First-principles data

Hg2Zn5S5Se2 (R3m), +1.6% biaxial strain in the (0001) plane, other dimensions held by r2SCAN => calculated smallest direct gap 1.035 eV
Au2GeBi (Pmmn) by r2SCAN => Fermi-level DOS including spin-orbit effects 0.40 per eV per atom